Calculated properties

VAsP in C2/m | r²SCAN | nearest neighbours (P–P): 2.28 Å | nearest neighbours (V–P): 2.43 Å | nearest neighbours (V–As): 2.55 Å
Cd3MnS4 in P-43m | r2SCAN+rVV10 | Neel temperature: 8.0 K | mean field temperature: 18 K | Curie Weiss temperature: -53 K | magnon bandwidth: 3.5 meV
Ni4Cu2Al in P21/m | r²SCAN | magnetic moment: 0.00 μB/atom
AgAuO2 in I4122 | r²SCAN | states at the Fermi level per eV per atom of its element (Ag 4d): 0.19 | states at the Fermi level per eV per atom of its element (Au 5d): 0.062 | states at the Fermi level per eV per atom of its element (O 2p): 0.13
TaH in Cccm, (110)-oriented surface, Ta termination above TaH2 | r²SCAN | work function: 4.27 eV
MgCoRuSi in F-43m | r²SCAN | bulk modulus: 171 GPa
RbMnF3 (111)/MoSe2 (0001) interface | r2SCAN+rVV10 with HSE06 band edges | valence offset (film less substrate): -1.88 eV | conduction offset (film less substrate): 2.21 eV
CsAgHfCl6 in P-31c | r2SCAN+rVV10 | electron effective mass: 5.10 m_e